Simulation summary

Formula & Symmetry & Theory & Result \\
\hline
ScAu2Zn2Ga2 & R-3m & r2SCAN & interband ε2 (0.5 eV) 65; interband ε2 (0.75 eV) 46; interband ε2 (1 eV) 25; interband ε2 (1.25 eV) 19; interband ε2 (1.5 eV) 22; interband ε2 (2 eV) 16 \\
Sc2Ni3Ru & R-3m & r2SCAN & interband ε2 (3 eV) 13; interband ε2 (5 eV) 8.6 \\
Pd3Se & Immm & r2SCAN & interband ε2 (0.5 eV) 49; interband ε2 (0.75 eV) 28; interband ε2 (1 eV) 23; interband ε2 (1.25 eV) 24; interband ε2 (1.5 eV) 22; interband ε2 (2 eV) 20 \\
Ti4GaGeN2 & P-6m2 & r2SCAN & interband ε2 (0.5 eV) 78; interband ε2 (0.75 eV) 43; interband ε2 (1 eV) 35; interband ε2 (1.25 eV) 25; interband ε2 (1.5 eV) 21; interband ε2 (2 eV) 21 \\
YSc4Ga5 & P4/mmm & r2SCAN & interband ε2 (0.5 eV) 18; interband ε2 (0.75 eV) 19; interband ε2 (1 eV) 30; interband ε2 (1.25 eV) 41; interband ε2 (1.5 eV) 36; interband ε2 (2 eV) 26 \\
MoAl & P4/nmm & r2SCAN & interband ε2 (0.5 eV) 4.1; interband ε2 (0.75 eV) 5.5; interband ε2 (1 eV) 8.1; interband ε2 (1.25 eV) 14; interband ε2 (1.5 eV) 17; interband ε2 (2 eV) 13 \\
Y4Bi3Te & I4/mmm & r2SCAN+rVV10 & interband ε2 (3 eV) 12; interband ε2 (5 eV) 9.3 \\
Sr2Pt4AuAs3 & P-4m2 & r2SCAN & interband ε2 (0.5 eV) 31; interband ε2 (0.75 eV) 26; interband ε2 (1 eV) 19; interband ε2 (1.25 eV) 16; interband ε2 (1.5 eV) 15; interband ε2 (2 eV) 17 \\
Zr3Pd4Zn2 & C2/m & r2SCAN & interband ε2 (3 eV) 11; interband ε2 (5 eV) 13 \\
Zr2AlB2 & Cmmm & r2SCAN & interband ε2 (0.5 eV) 35; interband ε2 (0.75 eV) 27; interband ε2 (1 eV) 25; interband ε2 (1.25 eV) 25; interband ε2 (1.5 eV) 22; interband ε2 (2 eV) 17 \\
SrPd4Bi & F-43m & r2SCAN & interband ε2 (3 eV) 11; interband ε2 (5 eV) 6.1 \\
TaBe & Cmcm & r2SCAN & interband ε2 (3 eV) 11; interband ε2 (5 eV) 11 \\
BaCuAl & P4/nmm & r2SCAN+rVV10 & interband ε2 (0.5 eV) 43; interband ε2 (0.75 eV) 41; interband ε2 (1 eV) 26; interband ε2 (1.25 eV) 21; interband ε2 (1.5 eV) 19; interband ε2 (2 eV) 8.9 \\
Zr4PdAg & Cmmm & r2SCAN & interband ε2 (0.5 eV) 39; interband ε2 (0.75 eV) 54; interband ε2 (1 eV) 37; interband ε2 (1.25 eV) 31; interband ε2 (1.5 eV) 32; interband ε2 (2 eV) 29 \\
Hf3Zr2Pt3 & P6_3/mcm & r2SCAN & interband ε2 (0.5 eV) 66; interband ε2 (0.75 eV) 35; interband ε2 (1 eV) 31; interband ε2 (1.25 eV) 28; interband ε2 (1.5 eV) 27; interband ε2 (2 eV) 21 \\
LiCa2Si3 & Pnnm & r2SCAN & interband ε2 (0.5 eV) 7.7; interband ε2 (0.75 eV) 3.5; interband ε2 (1 eV) 2.9; interband ε2 (1.25 eV) 6.3; interband ε2 (1.5 eV) 11; interband ε2 (2 eV) 13 \\